r2SCAN predicts that PdPt5 (P4/mmm, tetragonal) has a resistivity times mean free path along worst axis of 4.95 ×10⁻¹⁶ Ω m² and a spin polarisation of current of -5 %.

HSE06 gives the NaSrBO3(0 0 1) surface (P2_1/c, monoclinic) (outermost layer Na, subsurface O, from the bulk band edges) a surface ionization energy of 4.7 eV.

r²SCAN+rVV10 predicts that RbNaWSe4 (P21/m) has an energy above hull of 27 meV/atom, a cohesive energy of 3.90 eV/atom, a density of 4.72 g/cm³ and a formation energy with spin-orbit coupling of -0.872 eV/atom.

r2SCAN predicts that RbHfF5 (Cmce, orthorhombic) has a density of 5.73 g/cm³, an energy above competing phases of -25 meV/atom and a cohesive energy of 5.51 eV/atom.

r2SCAN predicts that Cr4GaAl (P4/mmm, tetragonal) has a reflectance (450 nm) of 52 %, a reflectance (550 nm) of 52 %, a reflectance (633 nm) of 49 % and a reflectance (650 nm) of 49 %.

r²SCAN and r²SCAN+rVV10 predicts that Ca2In2S5 (P-3m1) has a highest polar longitudinal frequency of 421 cm-1.

HSE06 gives Pt on Si's site next to interstitial Na in diamond cubic Si (Fd-3m) a net spin moment (charge +2) of 1 μB.

r²SCAN+rVV10 predicts that CaHfCl6 (P-31c, trigonal) has an electron effective mass of 6.50 m_e.

r²SCAN+rVV10 gives tetragonal InGaAs2(112) [zincblende (110)] on top of monoclinic Pb2O3(10-1) a work of separation of 1.49 J/m², a shortest distance across of 1.81 Å and an interface dipole of -0.0282 eV.

PBEsol gives In2ScN3 (P3m1, trigonal) a volume of 15 Å³/atom.

r²SCAN+rVV10 with HSE06 band edges predicts that monoclinic SrBi2O4(100) on SiO2(100) [P4_12_12] has a valence offset (film less substrate) of 2.84 eV and a conduction offset (film less substrate) of -1.18 eV.

r2SCAN gives MgTa2O6 (P321, trigonal) a vibrational free energy (50 K) of 73 meV/atom, a vibrational free energy (100 K) of 72 meV/atom, a vibrational free energy (200 K) of 64 meV/atom, a vibrational free energy (298 K) of 50 meV/atom, a vibrational free energy (600 K) of -28 meV/atom and a vibrational free energy (1000 K) of -186 meV/atom.